[r2SCAN] Sc3Cu2Zn (space group P4/mmm), +1% uniaxial strain along [110]: avg. transverse strain ε_T = -0.272 %
[r2SCAN] CeCoNiAs2 (space group No. 129), uniaxial strain ε = -2.4% along [110]: avg. transverse strain ε_T = 0.835 %
[r2SCAN] In2GaAs2Sb (space group No. 156), uniaxial strain ε = +0.8% along [0001]: avg. transverse strain ε_T = -0.181 %
[r2SCAN] Sc3S2 (space group R-3m), -1.2% uniaxial strain along [0001]: avg. transverse strain ε_T = 0.387 %
[r2SCAN+D3(BJ)] 6R-TaS2 (space group R3m), -1.6% uniaxial strain along [1-100]: avg. transverse strain ε_T = 0.332 %
[r2SCAN] CuPtF6 (space group No. 148), uniaxial strain ε = +1% along [0001]: avg. transverse strain ε_T = -0.505 %
[r2SCAN+rVV10] 2H-WTe2, uniaxial strain ε = +0.8% along [0001]: avg. transverse strain ε_T = -0.052 %
[r2SCAN] Mg2CoSn (space group No. 194), uniaxial strain ε = -2% along [11-20]: avg. transverse strain ε_T = 0.660 %
[r2SCAN] RbBeCl3 (space group No. 36), uniaxial strain ε = +1.6% along [001]: avg. transverse strain ε_T = -0.537 %
[r2SCAN+D3(BJ)] TaSn2Pt2Se10 (space group No. 164), uniaxial strain ε = +1.6% along [1-100]: avg. transverse strain ε_T = -0.562 %